Computed values

Compound & Symmetry & Method & Resistivity at 300 K [μΩ cm] \\
\hline
LaIrP & I41md & DFT-PBEsol & 122.7 \\
hexagonal Ta4SiC2As & P-6m2 & DFT-r2SCAN & 19.0 \\
La4CS2 & Cmmm & DFT-PBEsol & 45.7 \\
CsCl-type YAg & - & DFT-r2SCAN & 18.0 \\